Crystal, Symmetry, System, Functional, Remark, Result
GaAl3Se6, P1, -, r2SCAN, -, modulus of rigidity 23 GPa; Young's modulus E 56 GPa
VNICl3, #2, -, r²SCAN+U+rVV10, -, effective electron mass at 13° to the [01−1] direction 15 m₀; effective electron mass at 27° to the [10−1] direction 32 m₀
alpha-SnO, -, defect pair of a Sn vacancy and Na replacing Sn (VSn–NaSn), r2SCAN, -, lowest energy found at a separation of 4.94 Å relative to the nearest-neighbor pair (charge state -3) 0.06 eV
MgAg7Zn5, #44, -, r2SCAN, -, mean net atomic charge of Mg from Bader analysis 1.57 e; mean net atomic charge of Ag from Bader analysis -0.32 e; mean net atomic charge of Zn from Bader analysis 0.13 e
CuCdAlS3, #8, CB electrons, HSE06 + SOC, -, thermoelectric power at 900 K and a carrier density of 1e+18 cm⁻³ -448 uV/K; thermoelectric power at 900 K and a carrier density of 1e+19 cm⁻³ -255 uV/K; thermoelectric power at 900 K and a carrier density of 1e+20 cm⁻³ -98 uV/K
C6H10N6O4, #2, -, r²SCAN+rVV10 shifted to the HSE06 gap, -, "energy at which direct absorption first reaches 1 per micrometre 5.68 eV; computed absorption onset relative to the band gap 0.05 eV; energy at which direct absorption first reaches 10 per micrometre 5.72 eV; linear absorption coefficient (direct transitions, 589 nm) 0.00 per μm; ideal solar cell efficiency for a 0.5 μm thick absorber with direct absorption only 0.0 %"
NbPt7, #12, "neutral Pt vacancy (VPt) (next to 1 Nb and 11 Pt), 32-atom cell, Pt-rich", r2SCAN, -, ΔE_f 1.6 eV
TiN(001)/In0.5Ga0.5As(001) interface with Te substituted for As, -, 1.44×10¹⁴ per cm², HSE06, the reference site may not be converged; an idealized interface; the same calculation in r2SCAN failed its lab check on Si and Ge, impurity segregation energy (interface minus bulk In0.5Ga0.5As) -1.18 eV
MnVO(PO4), #2, -, r²SCAN+U, -, pressure derivative of the band gap -12.1 meV/GPa; computed dE_g/d ln V 1.01 eV; computed V(∂E_g^dir/∂V) 1.59 eV; logarithmic volume derivative of the magnetic moment 0.08; bulk modulus 83.6 GPa
KAl3Ge2O9, #194, -, r2SCAN, -, energy above the convex hull 0.0 meV atom⁻¹; atomisation energy per atom 5.63 eV/atom; D_calc 3.62 g/cc
TlLaS2, #166, -, r²SCANh, -, net spin moment 0.0 μ_B/atom
Sr4Au2N, #139, -, r2SCAN, -, volume per atom 29 Å3/atom
Sr3WO6, #12, holes, r²SCAN + SOC, -, thermoelectric power at room temperature and a carrier density of 1e+18 cm⁻³ 645 uV/K; thermoelectric power at room temperature and a carrier density of 1e+19 cm⁻³ 448 uV/K; thermoelectric power at room temperature and a carrier density of 1e+20 cm⁻³ 260 uV/K; thermoelectric power at room temperature and a carrier density of 1e+21 cm⁻³ 132 uV/K
BaMgSbH, P4/nmm, -, HSE06, -, bulk modulus B_0 32 GPa
As2TeSe2, #160, -, r²SCAN+rVV10, -, energy above the convex hull 21 meV atom⁻¹; atomisation energy per atom 2.88 eV/atom; D_calc 5.84 g/cc; formation enthalpy with spin-orbit coupling -0.070 eV/atom
MnAs2S4, #12, at 300 K, r²SCAN+rVV10, -, phonon frequency at 50% of cumulative κ_lat (grain size 100 nm) 54 cm⁻¹; phonon frequency at 90% of cumulative κ_lat (grain size 100 nm) 159 cm⁻¹
HfCo6P4, #187, -, r2SCAN, "metallic, and in good metals electrons carry most of the heat", Pugh ratio (K/G) 2.12; v_l 6.50 km/s; transverse wave speed c_T 3.50 km/s; average elastic wave velocity v_m 3.90 km/s; Debye temperature θ_D 517 K; κ_min 1.5 W/mK
TaWRu4In2, #166, 2 + 2 superlattice, r²SCAN+rVV10, doubtful: it includes the strain energy of another functional's geometry, formation energy from the elements -0.2 eV/atom
LiAuSn, P63/mmc, -, r2SCAN, -, optical reflectivity R at 450 nm 66 %; optical reflectivity R at 550 nm 67 %; optical reflectivity R at 633 nm 67 %; optical reflectivity R at 650 nm 67 %
Sr3Lu4O9, #146, -, r2SCAN, -, hole conductivity effective mass (directional harmonic mean) 1.292 m₀
HgCdGa3As3Se2, #9, -, r2SCAN, -, volume per atom 25 Å3/atom
CaCu3Ga2Nb2O12, #201, -, r2SCAN, -, bulk modulus B_0 217 GPa
Y4MnS7, #8, -, r2SCAN, without LO-TO splitting, highest-frequency Γ mode without LO–TO splitting 332 cm⁻¹
LaRhSbO, #129, -, r2SCAN, -, N(E_F) including spin-orbit coupling 0.51 per eV per atom